Simulation summary

[r2SCAN+rVV10 with HSE06 band edges] monolayer PtTeS stacked on monolayer phosphorene (remark: unreliable, as it has next to no gap): electron barrier from the lower sheet into the upper = -1.153 eV
[r2SCAN+rVV10] C13H9ClFNO in Cc, #9: mean electron effective mass = 7.00 m_e
[DFT-r2SCAN] ScCoRu2C in P4/mmm: elastic constant (C11) = 459 GPa, elastic constant (C12) = 132 GPa, elastic constant (C13) = 111 GPa, elastic constant (C33) = 390 GPa, elastic constant (C44) = 97.4 GPa, elastic constant (C66) = 132 GPa
[r2SCAN with HSE06 band edges] ZnO in F-43m, O vacancy, in the growth that favours it most (remark: further charges may be stable): formation energy with Fermi level at valence band top (charge +2) = -2.10 eV, formation energy with Fermi level at valence band top (charge +1) = -0.44 eV, formation energy with Fermi level at valence band top (charge 0) = 0.85 eV
[DFT-HSE06] MoNa5O5 in C2/m, #12: sizes of the largest moments within atomic spheres (Mo) = 0.50 μB
[DFT-r2SCAN] CdLi2SiO4 in Pnma, #62: rms displacement at 298 K (Li, a) = 0.101 Å, rms displacement at 298 K (Li, b) = 0.105 Å, rms displacement at 298 K (Li, c) = 0.105 Å, rms displacement at 298 K (Cd, a) = 0.108 Å, rms displacement at 298 K (Cd, b) = 0.080 Å, rms displacement at 298 K (Cd, c) = 0.094 Å
[DFT-HSE06] (210) polar orthorhombic HfO2 surface in Pca2_1, #29, HfO-terminated, with HfO and O beneath, from the bulk band edges: surface electron affinity = 1.66 eV; vs experiment: HfO2 (phase not stated): surface electron affinity = 2.7 eV
[r2SCAN+rVV10] ZrMnP2S in C2/m: formation energy = -1.09 eV/atom
[r2SCAN+rVV10] C7H6CuN4 in Cmcm: electrons per atom (filled shells, H 1s) = 0.7, band centre from the valence band top (filled shells, H 1s) = -6.49 eV
[DFT-r2SCAN] TaCoIrAl in F-43m: Curie temperature = 161 K, mean field temperature = 196 K, Curie Weiss temperature = 196 K, magnon bandwidth = 85 meV, spin wave stiffness = 206 meV Å², exchange stiffness = 2.9 pJ/m
[DFT-HSE06] spinel CdIn2O4 in Fd-3m: calculated least direct gap = 2.61 eV
[DFT-PBEsol] TaVGe4 in C2/m, #12: formation energy = -0.24 eV/atom
[DFT-r2SCAN] double perovskite WMgGdNaO6: energy above hull = 0.0 meV/atom, cohesive energy = 6.08 eV/atom, density = 6.95 g/cm³, formation energy with spin-orbit coupling = -2.888 eV/atom
[DFT-r2SCAN] SnPtMg in Pnma, #62: reflectance (450 nm) = 51 %, reflectance (550 nm) = 50 %, reflectance (633 nm) = 55 %, reflectance (650 nm) = 57 %
[r2SCAN+rVV10] Rb5Te2Br2 in Cmce, #64: net magnetic moment = 0.11 μB/atom
[DFT-r2SCAN] HfTaV4 in F-43m: plasma frequency = 3.19 eV, rms Fermi velocity = 2.04 ×10⁵ m/s, resistivity times mean free path = 12.1 ×10⁻¹⁶ Ω m², spin polarisation of current = 9 %
[PET-OMAD-S (machine-learned potential)] PbZn7Se7Te in P3m1, #156 (remark: without LO-TO splitting): highest zone-center phonon frequency = 231 cm-1
[DFT-HSE06] Sc2S3 in C2/m, #12, Cl_S, site 4i at 0.26 0 0.76: transition level above valence band (+1/0) = 1.90 eV, transition level below conduction band (+1/0) = 0.01 eV
[r2SCAN+U] NiAc2CeO6 in C2/m, #12: electron density of states mass = 41 m_e, effective density of conduction states at 300 K = 6.7e+21 per cm³, distance to the next conduction band of its spin = 0.02 eV, hole mass = 1.4 m_e, hole density of states mass = 2.5 m_e, effective density of valence states at 300 K = 9.7e+19 per cm³
[DFT-r2SCAN] CrSr6N5 in P6_3/mcm, #193: nearest neighbours (Cr–N) = 1.79 Å, nearest neighbours (Sr–N) = 2.57 Å
[r2SCAN+rVV10] Al2MgSe2S2 in R-3m, #166: net magnetic moment = 0.00 μB/atom
[TM] ScZrCdZn in P4mm: density of states within about 0.2 eV of the Fermi level = 0.838 states/eV per atom, mean Fermi velocity = 2.253 10⁵ m/s
[DFT-r2SCAN] SrHCl3 in P21/c: mean Bader basin volume (Sr) = 18.8 Å³, mean Bader basin volume (H) = 3.1 Å³, mean Bader basin volume (Cl) = 31.6 Å³
[r2SCAN+rVV10] NpAuNaSe3 in Cmcm, #63: cohesive energy = 4.16 eV/atom, density = 7.81 g/cm³, formation energy with spin-orbit coupling = -1.152 eV/atom